{"compound": "rhombohedral CdIn4As4Se", "space_group": "R3m", "method": "a fit to the RPA's screening (on r2SCAN's bands)", "inverse range of the screening [Å⁻¹]": 1.14}
{"compound": "trigonal Li2MgSe2", "space_group": "P-3m1", "method": "a fit to the RPA's screening (on r2SCAN's bands)", "inverse range of the screening [Å⁻¹]": 1.19}
{"compound": "monoclinic Zn2(BO3)(OH)", "space_group": "P21", "method": "a fit to the RPA's screening (on r2SCAN's bands)", "inverse range of the screening [Å⁻¹]": 1.36}
{"compound": "rock-salt SrTe", "space_group": "Fm-3m", "method": "a fit to the RPA's screening (on r2SCAN's bands)", "inverse range of the screening [Å⁻¹]": 1.15}